Simulation summary

Q: What does r2SCAN+rVV10 give for Y3H2 (P-3m1, no. 164)?
A: The total magnetic moment is 0.00 μB/formula unit.

Q: What does DFT-HSE06 give for SrCu3O4 (Cmmm, no. 65) (remark: doubtful; other calculations of this phase find no net moment)?
A: The net moment is 1.00 μB/formula unit.

Task: estimate the r2SCAN+U+rVV10 result for MnCrHfO7 (P-31c) (remark: the magnetic order is undecided).
Answer: magnetic moment 3.0 μB/formula unit

Task: estimate the DFT-r2SCAN result for K2S2O7 (P1, no. 1).
Answer: total magnetic moment 0.00 μB/formula unit

Q: What does DFT-r2SCAN give for TaMoN2 (P-6m2)?
A: The total spin moment is 0.00 μB per formula unit.

Task: estimate the mBEEF result for Fe7Re6 (R-3m, no. 166) (remark: another spin order may be lower).
Answer: net magnetic moment 8.78 μB per formula unit

Task: estimate the r2SCAN+U result for AlMoO3 (P21/m, no. 11).
Answer: total spin moment 0.00 μB per formula unit

Task: estimate the DFT-r2SCAN result for SrMgB2O5 (Pbca, no. 61).
Answer: net magnetic moment 0.00 μB per formula unit

Q: What does DFT-r2SCAN give for CrPSe3 (C2/m, no. 12)?
A: The total magnetic moment is 0.00 μB per formula unit.

Q: What does DFT-r2SCAN give for SrCe(AsO4)2 (I-4m2)?
A: The magnetic moment is 0.00 μB per formula unit.

Q: What does DFT-r2SCAN give for Sr3LaO4 (I4/mmm, no. 139)?
A: The total spin moment is 0.00 μB per formula unit.

Q: What does DFT-r2SCAN give for ScCoBe (Cmcm, no. 63)?
A: The total spin moment per formula unit is 1.00 μB.

Q: What does DFT-r2SCAN give for NpPuN3 (C2/m, no. 12)?
A: The magnetic moment is 6.0 μB per formula unit.

Task: estimate the DFT (LDA) result for Fe2PtNi5 (P4/mmm) (remark: another spin order may be lower).
Answer: magnetic moment 9.20 μB/formula unit

Q: What does r2SCAN+rVV10 give for PbSi2Se2 (P-3m1)?
A: The net magnetic moment is 0.00 μB/formula unit.

Task: estimate the MS2 result for Fe4Co8Si3Ge (Pm-3m, no. 221) (remark: another spin order may be lower).
Answer: total magnetic moment 23.21 μB/formula unit

Q: What does DFT-r2SCAN give for MnCoNi6 (Fm-3m, no. 225)?
A: The net moment per formula unit is 9.81 μB.

Q: What does DFT-r2SCAN give for Al2Si2O7 (Fd-3m, no. 227)?
A: The net moment is 0.00 μB/formula unit.

Q: What does r2SCAN+D4 give for Hg3MoO4 (C2/m, no. 12)?
A: The total magnetic moment per formula unit is 0.00 μB.

Task: estimate the DFT-r2SCAN result for TaReIr (I41/amd, no. 141).
Answer: net moment per formula unit 0.00 μB

Task: estimate the DFT-r2SCAN result for CdZnTe2 (I-42d, no. 122).
Answer: magnetic moment 0.00 μB/formula unit

Task: estimate the DFT-HSE06 result for Sc2RhO5 (C2/c).
Answer: total magnetic moment 0.00 μB/formula unit

Task: estimate the DFT-r2SCAN result for Y12Ni6Zn (Im-3, no. 204).
Answer: magnetic moment 1.81 μB/formula unit

Q: What does PBE+U give for La2FeAlO6 (P4/mmm, no. 123) (remark: doubtful; another spin order may be lower)?
A: The magnetic moment is 4.96 μB/formula unit.